First-principles data

La5Au2Sb (lanthanum gold antimonide) (space group I4/mcm, No. 140) by DFT-r2SCAN => magnetic moment 0.14 μB/atom
GdPd3B (space group Pm-3m) by DFT-PBEsol => spin polarisation in the vicinity of the Fermi level -4.62 %
C13H11N3O3 (space group Pc, No. 7) by r2SCAN+rVV10 => E above hull 341 meV/atom, cohesion energy 5.05 eV/atom, density ρ 1.53 g/cc
Ba2N2Se (space group C2/c) by r2SCAN+rVV10 => highest spin moment in any atom-centred sphere 0.24 Bohr magnetons, E(best non-AM order) − E(best AM order) -56 meV per magnetic atom
Ba2SrGe12O27 (space group C2, No. 5) by DFT-HSE06 => calculated E_g^dir 5.20 eV, calculated energy gap including spin-orbit interaction 5.20 eV
ZrCo3Ge2 (zirconium cobalt germanide) (space group C2/m, No. 12) by DFT-r2SCAN => largest atomic magnetic moment 1.36 Bohr magnetons, magnetization 0.00 T, magnitude of the spin polarization at the Fermi level 0.00 %
Mg4RhCu3 intermetallic (space group P4/mmm, No. 123) by DFT-r2SCAN => reflectance at a wavelength of 450 nm 65 %, reflectance at a wavelength of 550 nm 64 %, reflectance at a wavelength of 633 nm 65 %, reflectance at a wavelength of 650 nm 67 %
interface of β-In0.25Al0.75GaO3 with β-Ga2O3 on a (001) β-Al0.25In0.25Ga1.5O3 substrate by a dielectric-dependent hybrid+SOC (remark: this method failed a lab check: barrier for holes) => barrier height for holes going from β-In0.25Al0.75GaO3 to β-Ga2O3 -0.0301 eV
monolayer MoTe2 on Sb(01-12) by r2SCAN+rVV10 => unrelaxed separation energy per unit area 0.387 J/m^2, interfacial spacing 3.464 Å, contact work function 4.249 eV, sheet-induced vacuum level shift 0.059 eV
RbNpNbO6 (rubidium neptunium niobium oxide) (space group Imma, No. 74) by r2SCAN+U => Np-site μ_spin magnitude (incl. SOC) 0.97 Bohr magnetons
Ca2MgPuO6 (calcium magnesium plutonium oxide) (space group P21/c, No. 14) by r2SCAN+U => E_VBM − E_VBM(opposite spin) 0.91 eV, conduction band edge splitting ΔE_c between spin channels 0.70 eV
K2H6PbO6 (space group R-3, No. 148), P_O, substituted fraction x = 1/24 by r2SCAN+rVV10 => energy of substitution 5.23 eV